According to r2SCAN+U shifted to the HSE06 gap, Sr3MnSnO7 [I4mm] has a calculated onset above band gap of 0.35 eV, an onset of direct absorption at 10 per μm of 2.80 eV, a direct absorption at 589 nm of 0.054 per μm and an efficiency of an ideal solar cell 0.5 μm thick by direct absorption of 16.1 %.
According to HSE06, Rb2BaHg2S4 [C2/m] has a calculated least direct gap of 2.09 eV, a calculated band gap with spin-orbit coupling of 2.07 eV and a calculated least direct gap with spin-orbit coupling of 2.07 eV.
According to PET-OMat-S+D3(BJ) (machine-learned potential), In3GaB2Sb6 [P3m1] has a bulk modulus of 50 GPa.
According to r²SCAN, Rb2IF7 [C2/c] has a hole mass (normal to the bc plane) of 16 m_e, a hole mass (along b) of 20 m_e and a hole mass (along c) of 30 m_e.
At the r2SCAN+rVV10 level, Ba2ZnSbAs [P21/m] (300 K) shows a frequency below which heat is carried (50%) of 33 cm-1 and a frequency below which heat is carried (90%) of 86 cm-1.
According to Stillinger-Weber (force field), zinc-blende gallium(III) nitride [F-43m] (+1% (110) biaxial strain) has an energy relative to the unstrained cell of 2.791 meV/atom and a mean in-plane stress, positive in tension of 3.868 GPa.
At the r2SCAN+D3(BJ) level, tin incorporated on the hafnium sublattice (SnHf) in CdI2-type hafnium(IV) telluride (1 out of 9) shows a density of states within about 0.4 eV of the Fermi level of 0.228 states/eV per atom.
At the r²SCAN level, ScHf2Pt2 [P4/mbm] shows a unscreened plasma energy of free electrons of 2.89 eV, a lowest plasmon of 14.70 eV, a plasmonic quality −ε1/ε2 at 633 nm of 0.21, a sunlight absorbed by an opaque piece of 42 %, a daylight through a 10 nm film of 26 % and a width of hyperbolic range of 0.00 eV.
At the r²SCAN level, Sr2MgZrS5 [Cmc21] shows a mean longitudinal polar phonon of 32 meV.
At the r2SCAN+rVV10 level, La6Ge2AsS3 [C2/m] shows a band centre from the Fermi level (filled shells, Ge 4p) of -1.13 eV, an electrons per atom (filled shells, As 4s) of 1.5, a band centre from the Fermi level (filled shells, As 4s) of -10.27 eV, an electrons per atom (filled shells, As 4p) of 3.8, a band centre from the Fermi level (filled shells, As 4p) of -2.31 eV and an electrons per atom (filled shells, S 3p) of 4.6.
According to SevenNet-l3i5 (machine-learned potential), Sn4Ge4SeSTe6 [Cm] (remark: doubtful: it includes the strain energy of another functional's geometry) has an energy of mixing from Sn2Ge2STe3 and Sn2Ge2SeTe3 in the Pm structure of -0.146 meV/atom.
At the HSE06 + SOC level, p-type transport in LiGaAs2O7 [C2] shows a Seebeck coefficient at 600 K (doping 1e+18 per cm³) of 797 μV/K, a Seebeck coefficient at 600 K (doping 1e+19 per cm³) of 598 μV/K, a Seebeck coefficient at 600 K (doping 1e+20 per cm³) of 401 μV/K and a Seebeck coefficient at 600 K (doping 1e+21 per cm³) of 208 μV/K.
According to r2SCAN, for the best-conducting or the mean polarisation, LiPo4Te3 [Pm-3m] has an energy of the lowest plasmon for the best-conducting or the mean polarisation of 4.37 eV.
At the r²SCAN level, BiRhTe [Pmn21] shows a mean Bader charge (Bi) of 0.45 e, a mean Bader charge (Rh) of -0.37 e and a mean Bader charge (Te) of -0.08 e.
According to r²SCAN, SrLaSn4 [P2/m] has a volume of 31.8 Å³/atom.
According to HSE06, titanium monoarsenide [P-6m2] has a lowest optical phonon at the zone centre (negative if imaginary) of 255.1 cm⁻¹.